formula	symmetry	functional	result
YScAl2N4	R3m	r2SCAN+SOC	unit cell volume (hexagonal axes) 254.5 Å³; number of formula units Z 3; volume per atom 10.60 Å³
SiSn	P63mc	GFN1-xTB (tight binding)	unit cell volume 110.0 Å³; number of formula units Z 2
YIn2N3	P-3m1	rSCAN	unit cell volume 79.51 Å³; number of atoms in the cell 6; volume per atom 13.25 Å³
potassium metaniobate (KNbO3)	R-3	optB86b-vdW	cell volume V (hexagonal axes, Z = 6) 454.1 Å³